crystal  symmetry  method  result
BaZn2Si2O7  #63  r²SCAN  heat capacity at constant volume (50 K) 46 J/(mol K); heat capacity at constant volume (100 K) 100 J/(mol K); heat capacity at constant volume (200 K) 169 J/(mol K); heat capacity at constant volume (298 K) 211 J/(mol K); heat capacity at constant volume (600 K) 266 J/(mol K); heat capacity at constant volume (1000 K) 287 J/(mol K)
Sc12Pd6Bi  Im-3  r²SCAN  ΔE_hull 76 meV per atom; cohesive energy 4.60 eV/atom; electronic DOS g(EF) 0.51 per eV per atom; bare Sommerfeld coefficient 22.6 mJ/(mol K²); D_calc 5.68 g/cc; formation energy with SOC -0.629 eV/atom
LaY7  #225  r²SCAN  ΔE_hull 70 meV per atom; cohesive energy 4.03 eV/atom; electronic DOS g(EF) 1.35 per eV per atom; bare Sommerfeld coefficient 25.44 mJ/(mol K²); D_calc 4.64 g/cc
Eu3Sc2O7  #36  r²SCAN  ΔE_hull 0.0 meV per atom; cohesive energy 6.36 eV/atom; electronic DOS g(EF) 0.98 per eV per atom; bare Sommerfeld coefficient 27.6 mJ/(mol K²); D_calc 6.68 g/cc
Lu2Co2Al  Immm  PBEsol+DMFT  electronic specific heat coefficient 11.735 mJ/(mol K²)
Ti2NbSi  Cmcm  r²SCAN  ΔE_hull 26 meV per atom; cohesive energy 5.63 eV/atom; electronic DOS g(EF) 0.66 per eV per atom; bare Sommerfeld coefficient 6.28 mJ/(mol K²); D_calc 5.52 g/cc
MoZn6  #225  r²SCAN  50 K vibrational entropy 25.2 J/(mol K); 100 K vibrational entropy 86.8 J/(mol K); 200 K vibrational entropy 185.5 J/(mol K); 298 K vibrational entropy 250.6 J/(mol K); 600 K vibrational entropy 369.6 J/(mol K); 1000 K vibrational entropy 457.8 J/(mol K)
CrCo2Rh9  #123  r²SCAN  ΔE_hull 20 meV per atom; cohesive energy 5.20 eV/atom; electronic DOS g(EF) 0.89 per eV per atom; bare Sommerfeld coefficient 25.2 mJ/(mol K²); D_calc 11.36 g/cc
Y2NbIr3  #194  r²SCAN  ΔE_hull 0.0 meV per atom; cohesive energy 6.87 eV/atom; electronic DOS g(EF) 0.66 per eV per atom; bare Sommerfeld coefficient 9.30 mJ/(mol K²); D_calc 12.52 g/cc; formation energy with SOC -0.870 eV/atom
Sc3SnB  #221  r²SCAN, harmonic, at constant volume  harmonic phonon specific heat Cph at 298 K using the r2SCAN functional 108.0 J/(mol K)
Rh3IrPt4  #12  r²SCAN  ΔE_hull 57 meV per atom; cohesive energy 5.75 eV/atom; electronic DOS g(EF) 1.51 per eV per atom; bare Sommerfeld coefficient 28.48 mJ/(mol K²); D_calc 18.26 g/cc; formation energy with SOC 0.010 eV/atom
Hf9Mo4Co  P63/mmc  r²SCAN  ΔE_hull 0.0 meV per atom; cohesive energy 6.18 eV/atom; electronic DOS g(EF) 0.87 per eV per atom; bare Sommerfeld coefficient 28.6 mJ/(mol K²); D_calc 12.48 g/cc; formation energy with SOC -0.154 eV/atom